[r2SCAN-L] strontium silver gallium germanide SrAg2GaGe (I4mm): cell volume = 219.0 Å³, number of atoms in the cell = 10, volume per atom = 21.90 Å³
[DFT-r2SCAN] CaIrGa3 (I4mm): unit-cell volume = 192.2 Å³, number of formula units Z = 2, volume per atom = 19.22 Å³
[DFT-r2SCAN] YAuSi (P-62m): volume of the unit cell = 176.4 Å³, number of formula units Z = 3, volume per atom = 19.60 Å³
[DFT-PBEsol] barium strontium hafnium oxide BaSr2Hf3O9 (P4/mmm): volume of the conventional unit cell = 208.7 Å³, number of formula units Z = 1, volume per atom = 13.91 Å³
[DFT-PBEsol] KBrI2 (P6_3/mmc): unit cell volume (8 atoms) = 454.6 Å³
[DFT-r2SCAN] sodium neodymium selenide NaNdSe2 (R-3m) (remark: doubtful: the cell isn't fully relaxed): unit cell volume (hexagonal axes, 12 atoms) = 326.7 Å³
[PET-OMat-S (machine-learned potential)] Cu5Al (P-62m): cell volume V (Z = 1) = 73.25 Å³
[MACE-MPA-0 (machine-learned potential)] Ca2Zn4Al3Sn intermetallic (C222): volume of the conventional unit cell (20 atoms) = 406.4 Å³, volume per atom = 20.32 Å³